With r2SCAN, we obtain for cubic HfNbV<sub>4</sub> in F-43m a NN V–V separation of 2.54 Å, a closest Hf–V contact distance of 2.99 Å and a closest Nb–V contact distance of 2.99 Å. With r2SCAN, we obtain for Cu2As2O7 in C2/m a closest As–O contact distance of 1.70 Å and a closest Cu–O contact distance of 1.95 Å. Calculations on cubic HfAuGa in F-43m with r2SCAN yield a closest Au–Ga contact distance of 2.70 Å and a closest Hf–Au contact distance of 2.70 Å. Calculations on tetragonal LiBaCuAs<sub>2</sub> in I-4m2 with r2SCAN yield a closest Cu–As contact distance of 2.58 Å, a closest Li–As contact distance of 2.58 Å and a closest Ba–As contact distance of 3.41 Å. Calculations on monoclinic SrPd<sub>2</sub>S<sub>4</sub> in P2<sub>1</sub>/m with r2SCAN yield a NN S–S separation of 2.09 Å, a closest Pd–S contact distance of 2.33 Å and a closest Sr–S contact distance of 3.01 Å. Calculations on monoclinic La<sub>4</sub>CoSb in P2<sub>1</sub>/m with r2SCAN yield a closest La–Co contact distance of 2.50 Å and a closest La–Sb contact distance of 3.34 Å. With r2SCAN, we obtain for hexagonal SrGaGe in P6<sub>3</sub>/mmc a closest Ga–Ge contact distance of 2.53 Å, a closest Sr–Ga contact distance of 3.18 Å and a closest Sr–Ge contact distance of 3.26 Å. With r2SCAN, we obtain for orthorhombic Ti<sub>3</sub>TaN<sub>2</sub> in Cmcm a closest Ti–N contact distance of 2.06 Å and a closest Ta–N contact distance of 2.10 Å. With r2SCAN, we obtain for tetragonal Sr<sub>2</sub>Ru<sub>7</sub>B<sub>8</sub> in P4<sub>2</sub>/m a NN B–B separation of 1.79 Å, a closest Ru–B contact distance of 2.06 Å and a closest Sr–Ru contact distance of 3.11 Å. With r²SCAN+rVV10, we obtain for orthorhombic SmHoS<sub>2</sub>Br<sub>2</sub> in Pmm2 a closest Ho–S contact distance of 2.72 Å, a closest Sm–S contact distance of 2.74 Å, a closest Ho–Br contact distance of 2.80 Å and a closest Sm–Br contact distance of 2.86 Å. Calculations on tetragonal CaMgSe<sub>2</sub> in P4/mmm with r2SCAN yield a closest Ca–Se contact distance of 2.87 Å and a closest Mg–Se contact distance of 2.87 Å. Calculations on monoclinic La<sub>4</sub>Bi<sub>2</sub>N in P2<sub>1</sub>/m with r²SCAN+rVV10 yield a closest La–N contact distance of 2.31 Å and a closest La–Bi contact distance of 3.25 Å. Calculations on orthorhombic Pt<sub>5</sub>Zn in Cmmm with r2SCAN yield a NN Pt–Pt separation of 2.71 Å and a closest Pt–Zn contact distance of 2.72 Å. Calculations on BaAg2SiSeS3 in Cm with r2SCAN yield a closest Si–S contact distance of 2.13 Å, a closest Si–Se contact distance of 2.28 Å, a closest Ag–S contact distance of 2.57 Å and a closest Ba–S contact distance of 3.27 Å. With r2SCAN, we obtain for orthorhombic Ta<sub>5</sub>Cu in Cmmm a closest Ta–Cu contact distance of 2.76 Å and a NN Ta–Ta separation of 2.76 Å. With r2SCAN, we obtain for NiAs-type titanium(II) selenide in P6<sub>3</sub>/mmc a closest Ti–Se contact distance of 2.63 Å. Calculations on monoclinic CaTiO<sub>3</sub> (calcium titanium trioxide) in P2<sub>1</sub>/c with r2SCAN yield a closest Ti–O contact distance of 1.80 Å and a closest Ca–O contact distance of 2.28 Å. Calculations on cubic GdNi<sub>2</sub>O<sub>4</sub> in Fd-3m with r²SCAN+U yield a closest Ni–O contact distance of 2.04 Å and a closest Gd–O contact distance of 2.15 Å. Calculations on orthorhombic Cs<sub>2</sub>NaSbS<sub>4</sub> in Fddd with r²SCAN+rVV10 yield a closest Sb–S contact distance of 2.35 Å, a closest Na–S contact distance of 2.68 Å and a closest Cs–S contact distance of 3.62 Å. With r2SCAN, we obtain for cubic Ba<sub>2</sub>LuRhO<sub>6</sub> in Fm-3m a closest Rh–O contact distance of 1.96 Å, a closest Lu–O contact distance of 2.17 Å and a closest Ba–O contact distance of 2.92 Å. With r2SCAN, we obtain for tetragonal ScPd<sub>12</sub>In<sub>3</sub> in P4/mmm a NN Pd–Pd separation of 2.80 Å, a closest Sc–Pd contact distance of 2.80 Å and a closest Pd–In contact distance of 2.82 Å. With r2SCAN, we obtain for PbCdO3 in R-3 a closest Pb–O contact distance of 2.15 Å and a closest Cd–O contact distance of 2.24 Å. Calculations on monoclinic NaTlBe<sub>2</sub>F<sub>6</sub> in C2/c with r2SCAN yield a closest Be–F contact distance of 1.51 Å, a closest Na–F contact distance of 2.27 Å and a closest Tl–F contact distance of 2.75 Å. Calculations on monoclinic Ti<sub>6</sub>TaMo<sub>2</sub> in C2/m with r2SCAN yield a closest Ti–Mo contact distance of 2.66 Å and a closest Ta–Mo contact distance of 2.74 Å. With r²SCAN+rVV10, we obtain for cubic Tl<sub>3</sub>TaS<sub>4</sub> in I-43m a closest Ta–S contact distance of 2.28 Å and a closest Tl–S contact distance of 3.12 Å. Calculations on ordered Cs1.5K0.5ZnCl4 in P-3m1, No. 164 with r²SCAN+rVV10 yield a closest Zn–Cl contact distance of 2.20 Å, a closest K–Cl contact distance of 2.93 Å and a closest Cs–Cl contact distance of 3.29 Å. With r²SCAN+rVV10, we obtain for triclinic C<sub>16</sub>H<sub>12</sub>Cl<sub>2</sub>O<sub>4</sub> in P-1 a closest C–H contact distance of 1.08 Å, a closest C–O contact distance of 1.21 Å, a NN C–C separation of 1.38 Å and a closest C–Cl contact distance of 1.73 Å. With r2SCAN, we obtain for monoclinic Cs<sub>5</sub>RbF<sub>6</sub> in C2/m a closest Rb–F contact distance of 2.88 Å and a closest Cs–F contact distance of 2.97 Å. Calculations on orthorhombic MgGa<sub>4</sub>S<sub>7</sub> in Pmn2<sub>1</sub> with r2SCAN yield a closest Ga–S contact distance of 2.26 Å and a closest Mg–S contact distance of 2.44 Å. With r2SCAN, we obtain for huntite-type YSc<sub>3</sub>(BO<sub>3</sub>)<sub>4</sub> a closest B–O contact distance of 1.37 Å, a closest Sc–O contact distance of 2.08 Å and a closest Y–O contact distance of 2.37 Å. With r2SCAN, we obtain for Sr4NpN5 in I4 a closest Np–N contact distance of 2.08 Å and a closest Sr–N contact distance of 2.57 Å. With r2SCAN, we obtain for monoclinic NiIrCu<sub>2</sub> in C2/m a NN Cu–Cu separation of 2.52 Å, a closest Ni–Cu contact distance of 2.55 Å and a closest Ni–Ir contact distance of 2.56 Å.